Calculated properties

According to DFT-PBE, Sc6RuTe2 (P-62m, No. 189) has a mass per unit volume of 5.19 g cm⁻³, an energy relative to competing phases of -22 meV per atom, a cohesive energy (E_coh) of 4.76 eV per atom and a density of states at the Fermi energy of 1.07 per eV per atom.

At the DFT-PBEsol level, LuZnIn2 (P4/mmm, No. 123) shows a mass per unit volume of 9.38 g cm⁻³ and a density of states at the Fermi energy of 0.30 per eV per atom.

At the DFT-r2SCAN level, CaH(NH2) (I41md, No. 109) shows a mass per unit volume of 1.54 g cm⁻³ and a cohesive energy (E_coh) of 3.41 eV per atom.

At the r²SCAN+U level, Ag2MnV2O8 (Cm, No. 8) shows a mass per unit volume of 4.88 g cm⁻³ and an energy relative to competing phases of 31 meV per atom.

At the DFT-r2SCAN level, NaMgAs (P4/nmm, No. 129) shows a mass per unit volume of 2.98 g cm⁻³, an energy relative to competing phases of -97 meV per atom and a cohesive energy (E_coh) of 2.68 eV per atom.

At the DFT-PBE level, sodium dithionate (Na2S2O6) (P21/c, No. 14) shows a mass per unit volume of 2.49 g cm⁻³, an energy relative to competing phases of 29 meV per atom and a cohesive energy (E_coh) of 4.27 eV per atom.

At the DFT-r2SCAN level, LiB6C (Amm2) shows a mass per unit volume of 2.34 g cm⁻³, an energy relative to competing phases of -35 meV per atom and a cohesive energy (E_coh) of 6.07 eV per atom.

At the DFT-r2SCAN level, LiInSnO4 (Imma, No. 74) shows a mass per unit volume of 5.67 g cm⁻³ and a cohesive energy (E_coh) of 4.57 eV per atom.

At the r²SCAN+rVV10 level, RbNaCu2O4 (Cmmm, No. 65) shows a mass per unit volume of 3.93 g cm⁻³, an energy relative to competing phases of 54 meV per atom and a cohesive energy (E_coh) of 3.82 eV per atom.

At the r²SCAN+rVV10 level, vanadium(III) oxybromide (VOBr) (Pmmn, No. 59) shows a mass per unit volume of 4.54 g cm⁻³, an energy relative to competing phases of 16 meV per atom and a cohesive energy (E_coh) of 5.09 eV per atom. In experiments on it, the density is 4.53 g/cm³ (X-ray density).

At the r²SCAN+U level, Mn2FeTaO6 (R3, No. 146) shows a mass per unit volume of 6.59 g cm⁻³ and an energy relative to competing phases of 29 meV per atom.

According to r²SCAN+rVV10, KOH·2H2O (P4mm, No. 99) has a mass per unit volume of 1.96 g cm⁻³, an energy relative to competing phases of -5 meV per atom and a cohesive energy (E_coh) of 3.61 eV per atom.

According to DFT-r2SCAN, FePS (P21/c) has a mass per unit volume of 5.06 g cm⁻³, an energy relative to competing phases of 15 meV per atom and a cohesive energy (E_coh) of 4.13 eV per atom. Experiment gives FePS (P21/c) a density of 4.84 g/cm³ (arsenopyrite type, 298 K, X-ray density).

At the r²SCAN+D4 level, Pt3P2S8 (P-3m1, No. 164) shows a mass per unit volume of 4.81 g cm⁻³ and an energy relative to competing phases of 45 meV per atom.

According to DFT-r2SCAN, Hf3BN (P21/m) has a mass per unit volume of 12.90 g cm⁻³, an energy relative to competing phases of -9 meV per atom and a density of states at the Fermi energy of 0.48 per eV per atom.

At the r²SCAN+U level, Ba2LuUO6 (Fm-3m, No. 225) shows a mass per unit volume of 7.98 g cm⁻³.

According to DFT-PBE, Tl3GaCl6 (P21/c, No. 14) has a mass per unit volume of 4.80 g cm⁻³, an energy relative to competing phases of 57 meV per atom and a cohesive energy (E_coh) of 2.81 eV per atom.

At the r²SCAN+U level, PbMnF6 (R-3m, No. 166) shows a mass per unit volume of 3.28 g cm⁻³ and an energy relative to competing phases of 172 meV per atom.

At the DFT-PBE level, Ba2CaAs2 (Ibam, No. 72) shows a mass per unit volume of 4.27 g cm⁻³, an energy relative to competing phases of 19 meV per atom and a cohesive energy (E_coh) of 3.45 eV per atom.

At the DFT-PBE level, CsZn2F5 (Cc, No. 9) (spin polarisation off) shows a mass per unit volume of 3.98 g cm⁻³ and a cohesive energy (E_coh) of 3.50 eV per atom.

According to r²SCAN+U+rVV10, KMnWBr6 (P2221, No. 17) has a mass per unit volume of 4.37 g cm⁻³ and an energy relative to competing phases of 50 meV per atom.

At the DFT-PBE level, Ce2B7C (P4bm, No. 100) shows a mass per unit volume of 6.00 g cm⁻³, an energy relative to competing phases of 77 meV per atom, a cohesive energy (E_coh) of 6.53 eV per atom and a density of states at the Fermi energy of 0.61 per eV per atom.

According to r²SCAN+U+rVV10, Tl7V2O2Br8 (Immm, No. 71) has a mass per unit volume of 7.41 g cm⁻³, an energy relative to competing phases of 62 meV per atom and a density of states at the Fermi energy of 0.06 per eV per atom.

According to DFT-r2SCAN, Ca2Ni2GaC (Immm, No. 71) has a mass per unit volume of 4.34 g cm⁻³, an energy relative to competing phases of -9 meV per atom, a cohesive energy (E_coh) of 4.35 eV per atom and a density of states at the Fermi energy of 0.41 per eV per atom.